Calculated properties

Task: estimate the HSE06 result for SrZr2F10 (C2/c).
Answer: calculated band gap 8.22 eV

Task: estimate the r²SCAN result for VAgSb (P4/nmm).
Answer: log moment slope with log volume 2.24 and hydrostatic bulk modulus 73.0 GPa

Q: What does HSE06 give for Ba2SrV2O8 (R-3m)?
A: The electronic permittivity is 3.53, the refractive index is 1.88, the birefringence is 0.028, the reflectance below the gap is 0.093 and the electronic polarisability is 21.9 Å³ per formula unit.

Q: What does r2SCAN+rVV10 with dielectric-dependent hybrid r2SCAN band edges give for a film of MgGeP2(101) [I-42d] on AgGaSe2(101) [I-42d], lattice match 3 (remark: this method missed its lab check)?
A: The conduction offset (film less substrate) is 0.59 eV.

Task: estimate the r²SCAN result for Sr4Ta2O9 (P63/m).
Answer: electronic permittivity 3.43, ionic permittivity 15.0, refractive index 1.85, birefringence 0.097, reflectance below the gap 0.089 and electronic polarisability 25.2 Å³ per formula unit

Q: What does r²SCAN give for Nb7Ru (I4/mmm)?
A: The plasma energy (a) is 7.0 eV and the plasma energy (c) is 5.5 eV.

Task: estimate the r²SCAN result for Sr2Au4In2Ga (I4/mmm).
Answer: reflectance (450 nm) 57 %, reflectance (550 nm) 62 %, reflectance (633 nm) 71 % and reflectance (650 nm) 72 %

Q: What does r2SCAN+rVV10 give for NpIBr6 (C2/m)?
A: The calculated least direct gap is 1.04 eV and the calculated band gap with spin-orbit coupling is 0.83 eV.